Calculated properties

trigonal Be2HgZn3Te6 (space group P3m1, No. 156) by r2SCAN -> lowest optical phonon frequency at Γ (imaginary shown as negative) 19.16 cm⁻¹
tetragonal Mg2Sc2Zr (space group I4/mmm, No. 139) by HSE06 -> lowest optical phonon frequency at Γ (imaginary shown as negative) 126.1 cm⁻¹